{"formula": "ZrO2 (111) (Fm-3m) grown on K2S3 (110) (Cmc21)", "xc": "r²SCAN+rVV10", "work per unit area to separate the interface into two free surfaces [J m-2]": 0.52, "closest atomic contact across the interface [Å]": 2.72, "interfacial dipole energy [eV]": 1.03}
{"formula": "YB12 (100) (Fm-3m) grown on MgS (100) (Fm-3m)", "xc": "r²SCAN+rVV10", "remark": "this method failed a lab check: work of separation", "work per unit area to separate the interface into two free surfaces [J m-2]": 0.858}